DFT results

We ran r²SCAN with HSE06 band edges on a nitrogen monovacancy in YAl₇N₈ in No. 8 (site at 0.7 0 0.01, multiplicity 2, Wyckoff letter a) (remark: further charges may be stable) and found that its trap level Et − Ev (+3/+2) is 1.24 eV, its trap depth Ec − Et (+3/+2) is 3.29 eV, its trap level Et − Ev (+2/+1) is 1.49 eV, its trap depth Ec − Et (+2/+1) is 3.04 eV, its trap level Et − Ev (+1/0) is 4.00 eV and its trap depth Ec − Et (+1/0) is 0.53 eV. When glassy C₀.₇₂B₀.₂₈ (density 2.901 g/cm³) is calculated with r²SCAN+rVV10 (remark: a learned potential made the glass; this method failed its lab check; its conductivities tend to be low), the kAF (T = 100 K) is 0.454 W m⁻¹ K⁻¹, the kAF (T = 150 K) is 0.882 W m⁻¹ K⁻¹, the kAF (T = 200 K) is 1.32 W m⁻¹ K⁻¹, the kAF (T = 250 K) is 1.71 W m⁻¹ K⁻¹, the kAF (T = 400 K) is 2.54 W m⁻¹ K⁻¹ and the kAF (T = 500 K) is 2.85 W m⁻¹ K⁻¹. When CoPt₂ in No. 63 is calculated with DFT-r2SCAN, the saturation magnetic polarisation Js is 0.76 T and the Fermi-level spin polarization is -32 %. When electrons as charge carriers in MgCdO₂ in No. 166 is calculated with r²SCAN + spin-orbit coupling, the thermoelectric power at 900 K and a carrier density of 1e+18 cm⁻³ is -464 μV K⁻¹, the thermoelectric power at 900 K and a carrier density of 1e+19 cm⁻³ is -270 μV K⁻¹ and the thermoelectric power at 900 K and a carrier density of 1e+20 cm⁻³ is -106 μV K⁻¹.